{"formula": "V5W3", "sg": "Cmmm", "xc": "r²SCAN", "CIELAB lightness": 80, "redness (a*)": 0.00, "CIELAB b*": 2, "C* (CIELAB color)": 2}
{"formula": "ScHfCo4 intermetallic", "sg": "#216", "xc": "r²SCAN", "CIELAB lightness": 82, "redness (a*)": 0.00, "CIELAB b*": 2, "C* (CIELAB color)": 2}
{"formula": "NiIrO4 (nickel iridium oxide)", "sg": "#109", "xc": "r2SCAN+U", "CIELAB lightness": 70, "redness (a*)": -1, "CIELAB b*": 9, "C* (CIELAB color)": 9}
{"formula": "ordered LaCu2Ga1.5Al0.5", "sg": "#115", "xc": "r²SCAN", "CIELAB lightness": 77, "redness (a*)": -1, "CIELAB b*": 3, "C* (CIELAB color)": 3}